When tetragonal NbSbO5 [P4/n, No. 85] is calculated with r2SCAN+rVV10, the reciprocal of the direction-averaged inverse hole effective mass is 2.887 m₀. When tetragonal GaNi3La2Ge4 [P-4m2, No. 115] is calculated with DFT-r2SCAN, the Im ε_inter at ħω = 3 eV is 14 and the Im ε_inter at ħω = 5 eV is 12. We ran DFT-HSE06 on interfacial In occupying an Ge-or-Si site in the NiSi0.5Ge0.5(010)/Si0.5Ge0.5(001) contact (incorporated dose: 1.62x10^14 at/cm2) (remark: an idealized interface; the same calculation in r2SCAN failed its lab check) and found that its energy for Si-site substitution in the Si0.5Ge0.5 interior with respect to the main interfacial site is 1.14 eV, its ΔE vs. main interface site (Ge site, 3rd atomic layer of Si0.5Ge0.5) is 0.88 eV, its total energy with the impurity replacing Ge in the first atomic layer of Si0.5Ge0.5 minus that with it at the main interface site is 0.11 eV, its ΔE vs. main interface site (Ge site, 3rd atomic layer of NiSi0.5Ge0.5) is 0.00 eV and its energy for Ge-site substitution in the NiSi0.5Ge0.5 interior with respect to the main interfacial site is 0.20 eV. When amorphous In54Si20Al16Ga10 oxide is calculated with DFT-r2SCAN (remark: a learned potential made the glass), the low-frequency dielectric constant is 11.6. We ran DFT-r2SCAN on cubic AlAg6Ca12 [Im-3, No. 204] and found that its EFG tensor eigenvalue Vzz for Ca is 1.26 ×10²¹ V/m², its calcium electric field gradient (EFG) asymmetry parameter is 0.65, its Ca quadrupolar coupling constant CQ (absolute value) is 1.24 MHz, its highest Ca NQR frequency is 0.255 MHz, its EFG tensor eigenvalue Vzz for Ag is 7.36 ×10²¹ V/m² and its silver electric field gradient (EFG) asymmetry parameter is 0.36. When monoclinic MnCrSi2 [P21, No. 4] is calculated with r2SCAN, with independent particles, the k_film(365 nm) is 2.16 and the film refractive index at 365 nm is 2.81. When Y2Cu4ZnSi3 [P-4m2] is calculated with DFT-r2SCAN, the volume is 15.8 Å³/atom. When orthorhombic MoWNb [Fmm2, No. 42] is calculated with DFT-r2SCAN, the Im ε_inter at ħω = 0.5 eV is 52, the Im ε_inter at ħω = 0.75 eV is 45, the Im ε_inter at ħω = 1 eV is 34, the Im ε_inter at ħω = 1.25 eV is 34, the Im ε_inter at ħω = 1.5 eV is 31 and the Im ε_inter at ħω = 2 eV is 25. We ran r2SCAN with spin–orbit coupling on holes in the valence band of orthorhombic AlSiP3 [Pnma, No. 62] (remark: The undoped crystal's own electrons and holes change the coefficient by 10 μV/K or more up to 10¹⁸ per cm³ at 600 K and up to 10¹⁹ at 900 K, and the second set's often at heavier doping and lower temperature too. Those values hang on the gap, and on giving electrons and holes the same relaxation time. r2SCAN usually makes a gap too narrow. HSE06 gives these bands a gap of 0.87 eV) and found that its maximum power factor per unit relaxation time (PF/τ) at 300 K is 11 ×10¹⁰ W/(m K² s), its maximum power factor per unit relaxation time (PF/τ) at 600 K is 23 ×10¹⁰ W/(m K² s) and its maximum power factor per unit relaxation time (PF/τ) at 900 K is 33 ×10¹⁰ W/(m K² s). We ran DFT-r2SCAN on MoSe3 [Imma] and found that its lowest q = 0 optical phonon frequency ν_opt (minus sign if imaginary) is -52.07 cm^-1. When tetragonal CdSiAsP [P-4, No. 81] (SL with (m, n) = (2, 2)) is calculated with DFT-r2SCAN, the conduction-band effective mass is 0.37 m₀. We ran DFT-r2SCAN on tetragonal AlRu4Ti3 [I4/mmm, No. 139] and found that its average imaginary part of the interband relative permittivity (800–2500 nm) is 14.